[r2SCAN] βII-lithium iron silicate: unit-cell volume (Z = 2) = 163.2 Å³
[r2SCAN+rVV10] wurtzite indium(III) antimonide: unit-cell volume = 139.0 Å³, number of formula units Z = 2
[PBEsol] Rb2PdS2 (space group Immm): unit cell volume (10 atoms) = 256.0 Å³
[rigid-ion Morse (force field)] ilmenite-type ZnTiO3 (space group R-3): cell volume (hexagonal axes) = 310.7 Å³, number of atoms in the cell = 30, volume per atom = 10.36 Å³
[r2SCAN] NbV6Ru5 (space group Cmmm): conventional cell volume (Z = 2) = 327.8 Å³
[PET-OMAD-S (machine-learned potential)] Ru2As3P (space group Pm): cell volume V = 96.14 Å³, number of formula units Z = 1
[r2SCAN] AlCu3 (space group P-6m2): unit cell volume (Z = 1) = 49.30 Å³
[PET-OMat-S (machine-learned potential)] Mo6NiS8 (space group R-3): unit-cell volume (hexagonal axes, Z = 3) = 800.8 Å³, volume per atom = 17.79 Å³
[PBEsol] TiAl2 (space group Cmcm): volume of the unit cell (12 atoms) = 189.9 Å³
[r2SCAN] AgCuSb2 (space group P-3m1): cell volume V = 86.50 Å³, number of atoms in the cell = 4, volume per atom = 21.63 Å³
[r2SCAN+rVV10] VMo3Se8 (space group P-6m2): unit cell volume = 247.9 Å³, number of formula units Z = 1, volume per atom = 20.66 Å³
[r2SCAN] cesium cyanide (space group Pmmn): unit cell volume (6 atoms) = 188.8 Å³
[MACE-MPA-0 (machine-learned potential)] KBiTi2O6 (space group C2/m): volume of the conventional unit cell = 336.8 Å³, number of atoms in the cell = 20
[PBEsol] NiPdCu4Si2 (space group Cmmm): conventional cell volume = 188.3 Å³, number of atoms in the cell = 16, volume per atom = 11.77 Å³
[rVV10] InBrI2 (space group Cm): unit-cell volume (8 atoms) = 323.7 Å³, volume per atom = 40.47 Å³
[r2SCAN+D3(BJ)] Ga3SbSe2Te4 (space group Pm): cell volume (10 atoms) = 282.2 Å³
[r2SCAN+D4] Li2YBiTe (space group R-3m): cell volume (hexagonal axes, 30 atoms) = 824.1 Å³, volume per atom = 27.47 Å³
[r2SCAN+U] manganese(II) orthosilicate (space group I-42m): cell volume (14 atoms) = 190.7 Å³, volume per atom = 13.62 Å³
[MACE-MPA-0 (machine-learned potential)] Cu7GaSi2 (space group I4/mmm): unit cell volume (20 atoms) = 272.2 Å³
[r2SCAN+rVV10] AsSeBr (space group P21/c): unit-cell volume (12 atoms) = 352.2 Å³, volume per atom = 29.35 Å³
[r2SCAN] Y2PdCu3Al4 (space group P-4m2): cell volume V (Z = 1) = 173.7 Å³
[r2SCAN+D4] Si2SeS (space group Pmc21): cell volume (8 atoms) = 165.1 Å³
[MACE-MPA-0 (machine-learned potential)] B2NP (space group R3m): cell volume V (hexagonal axes) = 107.9 Å³, number of atoms in the cell = 12
[r2SCAN] YMgCu4 (space group F-43m): cell volume V = 368.4 Å³, number of atoms in the cell = 24, volume per atom = 15.35 Å³